Simulation summary

Fr₃H₆Mn (Fm3̄m) / r²SCAN / density of states at the Fermi energy including spin-orbit interaction 0.21 per eV per atom
Pt₂Rh₃Ru₄ (C2/m) / r²SCAN / density of states at the Fermi energy including spin-orbit interaction 0.93 per eV per atom / cohesive energy per atom with spin-orbit coupling (SOC) 5.61 eV/atom
Mg₂Pt₃Sb (R3̄m) / r²SCAN / density of states at the Fermi energy including spin-orbit interaction 0.40 per eV per atom
Ga₂Hg₃I₂ (P2/m) / r2SCAN+rVV10 / density of states at the Fermi energy including spin-orbit interaction 0.19 per eV per atom
YMg2Au2Ga2 (R-3m) / r²SCAN / density of states at the Fermi energy including spin-orbit interaction 0.51 per eV per atom
AuLa₂Se (Cmcm) / r2SCAN+rVV10 / density of states at the Fermi energy including spin-orbit interaction 0.57 per eV per atom
MoRhPt2 (I-4m2) / r²SCAN / density of states at the Fermi energy including spin-orbit interaction 0.88 per eV per atom
BiC₂Ti₄Zn (P6̄m2) / r²SCAN / density of states at the Fermi energy including spin-orbit interaction 0.53 per eV per atom
Ir₂MgRuY₃Zn₂ (Amm2) / r²SCAN / density of states at the Fermi energy including spin-orbit interaction 0.37 per eV per atom / cohesive energy per atom with spin-orbit coupling (SOC) 4.54 eV/atom
TaCoNiPt (Pmmm) / r²SCAN / density of states at the Fermi energy including spin-orbit interaction 0.18 per eV per atom / cohesive energy per atom with spin-orbit coupling (SOC) 5.86 eV/atom
AgLiPo (F4̄3m) / r2SCAN+rVV10 / density of states at the Fermi energy including spin-orbit interaction 0.004 per eV per atom
La₂PtRh (Amm2) / r²SCAN / density of states at the Fermi energy including spin-orbit interaction 0.53 per eV per atom / cohesive energy per atom with spin-orbit coupling (SOC) 5.54 eV/atom
CuDyPb (P6₃mc) / r²SCAN / density of states at the Fermi energy including spin-orbit interaction 0.12 per eV per atom
LaSb2O6 (P-31m) / r²SCAN / density of states at the Fermi energy including spin-orbit interaction 0.25 per eV per atom
GeHf₃Ru₄ (Pmmm) / r²SCAN / density of states at the Fermi energy including spin-orbit interaction 0.08 per eV per atom
HfPt₇ (I4/mmm) / r²SCAN / density of states at the Fermi energy including spin-orbit interaction 0.83 per eV per atom / cohesive energy per atom with spin-orbit coupling (SOC) 5.83 eV/atom
IrMgY₄ (F4̄3m) / r²SCAN / density of states at the Fermi energy including spin-orbit interaction 0.96 per eV per atom / cohesive energy per atom with spin-orbit coupling (SOC) 4.51 eV/atom
SrAlI (R3m) / r2SCAN+rVV10 / density of states at the Fermi energy including spin-orbit interaction 0.15 per eV per atom
Pd₁₅Sn₄Zr (P4/mmm) / r²SCAN / density of states at the Fermi energy including spin-orbit interaction 0.20 per eV per atom
CoIr₂Y₂ (Immm) / r²SCAN / density of states at the Fermi energy including spin-orbit interaction 0.64 per eV per atom / cohesive energy per atom with spin-orbit coupling (SOC) 5.78 eV/atom
CsRhS₃U (Cmcm) / r2SCAN+rVV10 / density of states at the Fermi energy including spin-orbit interaction 0.38 per eV per atom
Fe₄NbPt₅ (P4/mmm) / r²SCAN / density of states at the Fermi energy including spin-orbit interaction 0.62 per eV per atom / cohesive energy per atom with spin-orbit coupling (SOC) 5.45 eV/atom
GeLa₂Pd₄Sb₃ (P4̄m2) / r²SCAN / density of states at the Fermi energy including spin-orbit interaction 0.41 per eV per atom
NiPd₆Ta (I4/mmm) / r²SCAN / density of states at the Fermi energy including spin-orbit interaction 0.35 per eV per atom